Calculated properties

When In5S8 [F-43m] is calculated with r2SCAN meta-GGA, the unit cell volume is 1242 Å³ and the number of formula units Z is 4.